{"compound": "yttrium gallium sulfide (Y₃GaS₂)", "space_group": "Immm", "method": "r2SCAN", "E_hull [meV/atom]": 14, "E_coh per atom [eV atom⁻¹]": 5.30, "Fermi-level density of states [per eV per atom]": 0.18, "Sommerfeld parameter γ from the bare DOS at E_F [mJ/(mol K²)]": 2.52, "ρ_calc [g/cm³]": 4.88}
{"compound": "intermetallic YScAu₂Ga₂", "space_group": "P3̄m1", "method": "r2SCAN", "E_hull [meV/atom]": 6, "E_coh per atom [eV atom⁻¹]": 4.30, "Fermi-level density of states [per eV per atom]": 0.33, "Sommerfeld parameter γ from the bare DOS at E_F [mJ/(mol K²)]": 4.74, "ρ_calc [g/cm³]": 9.45, "formation energy E_f calculated with spin–orbit coupling (SOC) [eV atom⁻¹]": -0.887}
{"compound": "lithium silver arsenide (Li₂AgAs)", "space_group": "P6₃/mmc", "method": "r2SCAN", "E_hull [meV/atom]": 4, "E_coh per atom [eV atom⁻¹]": 2.77, "Fermi-level density of states [per eV per atom]": 0.04, "Sommerfeld parameter γ from the bare DOS at E_F [mJ/(mol K²)]": 0.40, "ρ_calc [g/cm³]": 4.79}
{"compound": "KCa(CO₃)₂", "space_group": "C2/c", "method": "r2SCAN", "E_hull [meV/atom]": 61, "E_coh per atom [eV atom⁻¹]": 5.47, "Fermi-level density of states [per eV per atom]": 0.34, "Sommerfeld parameter γ from the bare DOS at E_F [mJ/(mol K²)]": 8.1, "ρ_calc [g/cm³]": 2.42}
{"compound": "intermetallic Sc₈CoAl₃", "space_group": "P6₃mc", "method": "r2SCAN", "E_hull [meV/atom]": 0.0, "E_coh per atom [eV atom⁻¹]": 4.32, "Fermi-level density of states [per eV per atom]": 0.21, "Sommerfeld parameter γ from the bare DOS at E_F [mJ/(mol K²)]": 6.1, "ρ_calc [g/cm³]": 3.34}
{"compound": "rubidium cobalt neptunium sulfide (Rb₂Co₂NpS₄)", "space_group": "C2/m", "method": "r2SCAN", "E_hull [meV/atom]": 30, "E_coh per atom [eV atom⁻¹]": 4.28, "Fermi-level density of states [per eV per atom]": 0.22, "Sommerfeld parameter γ from the bare DOS at E_F [mJ/(mol K²)]": 4.68, "ρ_calc [g/cm³]": 5.06, "formation energy E_f calculated with spin–orbit coupling (SOC) [eV atom⁻¹]": -1.248}
{"compound": "intermetallic Ag₄Au₂Sn", "space_group": "C2/m", "method": "r2SCAN", "E_hull [meV/atom]": 78, "E_coh per atom [eV atom⁻¹]": 3.08, "Fermi-level density of states [per eV per atom]": 0.21, "Sommerfeld parameter γ from the bare DOS at E_F [mJ/(mol K²)]": 3.50, "ρ_calc [g/cm³]": 11.99, "formation energy E_f calculated with spin–orbit coupling (SOC) [eV atom⁻¹]": 0.010}
{"compound": "intermetallic InGa₃Sn₃", "space_group": "P6₃/m", "method": "r2SCAN", "E_hull [meV/atom]": 196, "E_coh per atom [eV atom⁻¹]": 2.76, "Fermi-level density of states [per eV per atom]": 0.48, "Sommerfeld parameter γ from the bare DOS at E_F [mJ/(mol K²)]": 7.91, "ρ_calc [g/cm³]": 6.85, "formation energy E_f calculated with spin–orbit coupling (SOC) [eV atom⁻¹]": 0.198}